compound  symmetry  case  theory  result
NpPtBaO6  P312, no. 149  -  r²SCAN  Np spin moment magnitude (with SOC) 0.97 μB; net spin moment μS from a spin-orbit calculation 0.94 μB per formula unit
PbAuNi2  Fm-3m, no. 225  -  HSE06  DOS near EF (about ±0.2 eV) 0.383 states/eV per atom; average Fermi velocity 9.241 10⁵ m/s
Ga2Sc5  Ibam, no. 72  -  r²SCAN  formation energy -0.40 eV per atom
I4/mcm Hf2Si(101) on Pna21 ZnSiN2(010)  -  -  r2SCAN+rVV10  d_min (film–substrate) 2.08 Å; interfacial dipole -1.23 eV
Ni3Co3Fe  P6_3/m, no. 176  biaxial ε∥ = -1.2%, (0001) plane  GGA-PBEsol  strain along the (0001) plane normal 0.698 %
CeNaBrCl4  C2/m, no. 12  -  r2SCAN+rVV10  E above hull 102 meV atom⁻¹; atomization energy per atom 3.83 eV per atom; calculated density 2.88 g/cc
SiSe  Imma, no. 74  -  HSE06  calculated bandgap 0.72 eV
In2Pt2Sc  Pmmn, no. 59  -  r²SCAN  ρ(300 K) 25.4 micro-ohm cm